Calculated properties

We ran PET-OMAD-S (machine-learned potential) on CsIn3 [No. 119] and found that its volume of the unit cell is 829.9 Å³ and its number of formula units Z is 6.
When ZnTe [No. 216] is calculated with MACE-MPA-0 (machine-learned potential), the unit cell volume is 238.9 Å³ and the number of atoms in the cell is 8.
When UGe2 [P21/m] is calculated with r2SCAN meta-GGA, the cell volume (6 atoms) is 130.3 Å³.
We ran r2SCAN meta-GGA on LaScZr [No. 187] and found that its volume of the unit cell is 83.40 Å³, its number of atoms in the cell is 3 and its volume per atom is 27.80 Å³.
We ran optPBE-vdW on Au3Sn [No. 194] and found that its cell volume (Z = 2) is 161.6 Å³.
We ran r2SCAN meta-GGA on SrRhO6I [No. 149] and found that its cell volume V is 126.4 Å³, its number of atoms in the cell is 9 and its volume per atom is 14.05 Å³.
We ran DFT (PBEsol) on CsAgO [I4/mmm] and found that its unit cell volume is 632.0 Å³, its number of formula units Z is 8 and its volume per atom is 26.33 Å³.
When wakefieldite (CeVO4) is calculated with B3LYP, the conventional cell volume is 364.3 Å³ and the number of formula units Z is 4.
When Nb2NiAl3 [No. 194] is calculated with MACE-MPA-0 (machine-learned potential), the unit cell volume (Z = 2) is 181.2 Å³.
When Sc4GaTeSe2 [P2/m] is calculated with r2SCAN meta-GGA, the unit cell volume is 175.8 Å³, the number of atoms in the cell is 8 and the volume per atom is 21.97 Å³.
When Li4TiO4 [No. 129] is calculated with HSE06 hybrid DFT, the unit cell volume (Z = 2) is 219.1 Å³.
We ran DFT (PBEsol) on fcc Ca [No. 225] and found that its conventional cell volume (4 atoms) is 162.4 Å³ and its volume per atom is 40.60 Å³.